Computed values

Calculations on Ti5Si4 in #92 with r²SCAN, quasi-harmonic to first order, at constant pressure, with the electrons' part, if any yield a heat capacity at constant pressure at 300 K by r2SCAN of 198.0 J/(mol K).